Computed values

trigonal HfTaN (P3m1, no. 156); r2SCAN; zz component of the Hf electric-field-gradient tensor in its principal axis system: -4.29 ×10²¹ V/m²; Hf-site field-gradient asymmetry parameter: 0.00; size of the Hf NMR quadrupolar coupling C_Q: 350 MHz; highest ν_NQR(Hf): 74.9 MHz; zz component of the Ta electric-field-gradient tensor in its principal axis system: -9.81 ×10²¹ V/m²; Ta-site field-gradient asymmetry parameter: 0.00
tetragonal Ta4WMn5 (P4/mmm, no. 123); r2SCAN; interband part of Im ε(ω) at a photon energy of 3 eV: 30; interband part of Im ε(ω) at a photon energy of 5 eV: 17